Simulation summary

Compound  Symmetry  Theory  Result
Ca5NbN5  Pbcm  DFT-r2SCAN  m*h,∥c 2.6 m_0; hole effective mass along [010] 6.4 m_0; hole effective mass along the a axis 13 m_0
Ca2ZrF8  I-42m  DFT-r2SCAN  mh* (ab plane) 13 m_0; m*h,∥c 28 m_0
CsGdTeSe  P63mc, #186  r2SCAN+rVV10  mh* (ab plane) 0.58 m_0
Ag2CuPuCl8  P-1  r2SCAN+rVV10  effective mass of holes at an angle of 2° to [1−10] 0.91 m_0; effective mass of holes at 14° to the ab-plane normal 3.3 m_0; effective mass of holes at an angle of 14° to [110] 7.7 m_0
FrOH·H2O  Cmc21, #36  DFT-r2SCAN  hole effective mass along the a axis 8.1 m_0; m*h,∥c 21 m_0; hole effective mass along [010] 26 m_0
CaLaFeCrO6  Pc, #7  r2SCAN+U  hole effective mass along [010] 3.7 m_0; m* of holes at 12° from the a-axis 4.2 m_0; effective mass of holes at 12° to the ab-plane normal 7.8 m_0
In6IBr5  C2/m, #12  r2SCAN+rVV10  hole effective mass at 10° from the c axis 0.20 m_0; hole effective mass at 10° from the a* axis 0.32 m_0; hole effective mass along [010] 0.44 m_0
CsNaNp2Cl8  C2/m, #12  r2SCAN+rVV10  hole effective mass along the a axis 3.9 m_0; hole effective mass along [010] 9.6 m_0